DFT results

The (110) surface of MnPd4 in I4/m (ending in half a plane of Mn over Pd) was studied in r²SCAN, where its on-site magnetic moment μ of the outermost Mn atoms equals 4.26 μB.
Within r2SCAN with HSE06 band edges, a GdSi contact to Si(100), with interfacial H (remark: this method failed its lab check; 4f levels left out) is found to have a barrier height Φ_Bn of 0.29 eV and a barrier height Φ_Bp of 0.83 eV.
trigonal MoCl₃ in P3̄1c, no. 163 was studied in r2SCAN+U+rVV10, where its ratio of bulk modulus to shear modulus equals 1.69, its longitudinal wave velocity equals 3.14 km/s, its transverse sound velocity equals 1.81 km/s, its mean sound velocity v_m equals 2.01 km/s, its Debye temperature T_D equals 207 K and its minimum phonon thermal conductivity equals 0.45 W m⁻¹ K⁻¹.
A Mg_{Hf}-W_{Hf} pair in baddeleyite-type HfO₂ was studied in HSE (remark: the host may rearrange around Mg_Hf–W_Hf(+2)), where its charge-state transition level (2+/0) referenced to the VBM equals 0.88 eV and its charge-state transition level (2+/0) under the CBM equals 4.81 eV.
Al2SiS in I-42d (temperature: 300, mass of: S, mass: 79.0) was studied in Boltzmann equation in r2SCAN, with S's mass set to 79, where its Tr(κ_ph)/3 at room temperature from the phonon Boltzmann equation at the r2SCAN level, with one atomic species assigned a different mass equals 19.83 W m⁻¹ K⁻¹, its r2SCAN Boltzmann-transport lattice thermal conductivity κ_l along the best-conducting direction at room temperature after mass substitution on one element equals 20.25 W m⁻¹ K⁻¹, its lowest directional κ_L at room temperature (r2SCAN, phonon BTE, mass of one element altered) equals 19.01 W m⁻¹ K⁻¹, its ratio of κ_ph along the most conductive direction to that along the least conductive at room temperature with one element assigned a different mass (Boltzmann transport, r²SCAN meta-GGA) equals 1.07, its mean phonon thermal conductivity of the isotopically pure crystal at room temperature from the Boltzmann transport equation in r2SCAN, with the mass of one element altered equals 20.19 W m⁻¹ K⁻¹ and its average frequency-normalised phonon broadening at room temperature from Boltzmann transport in r2SCAN with a modified mass for one element equals 0.85 %.
N-type carriers in monoclinic Na₂C₂O₄ in P2₁/c, no. 14 was studied in r2SCAN with spin–orbit coupling, where its peak thermoelectric power factor per relaxation time at room temperature equals 6.5 ×10¹⁰ W/(m K² s), its peak thermoelectric power factor per relaxation time at 600 K equals 12 ×10¹⁰ W/(m K² s) and its peak thermoelectric power factor per relaxation time at 900 K equals 13 ×10¹⁰ W/(m K² s).
tetragonal CsYSc₃Ru₃Sn in I4̄m2, no. 119 was studied in r²SCAN, where its modulus of rigidity equals 24 GPa and its Young's modulus E equals 61 GPa.
Within r2SCAN+rVV10, a-As₂₃Sb₂₃Se₅₄ (remark: a learned potential made the glass) is found to have a density of 4.93 g/cm³.
Within r2SCAN shifted to the HSE06 gap, hexagonal NaGaGe in P6₃/mmc, no. 194 is found to have a calculated absorption onset relative to the band gap of 0.28 eV, an optical absorption edge at 10 μm⁻¹ (direct transitions only) of 1.00 eV and a photovoltaic efficiency limit of a 0.5 μm film from direct optical transitions of 19.3 %.
La2NiPt3Al4 in P-4m2 was studied in r²SCAN, where its La 5d PDOS at E_F (states/eV/La atom) equals 0.99, its La 4f PDOS at E_F (states/eV/La atom) equals 0.10, its Ni 3d PDOS at E_F (states/eV/Ni atom) equals 0.71, its Pt 5d PDOS at E_F (states/eV/Pt atom) equals 0.28 and its Al 3p PDOS at E_F (states/eV/Al atom) equals 0.69.
Within r²SCAN, Mn substituting for Fe in Fe2CoPtNi8 in P2/m (1 in 4) is found to have an electronic DOS in a window of about ±0.4 eV centered on the Fermi energy of 0.811 states/eV per atom, a spin polarisation of the electronic states near the Fermi level of -59.28 %, a M_tot per cell of 27.96 μB and a largest local spin magnetic moment μ_spin of 3.563 μB.
Within optPBE-vdW, Co3Zn2Ga in P-3m1 is found to have an electronic DOS in a window of about ±0.2 eV centered on the Fermi energy of 0.956 states/eV per atom.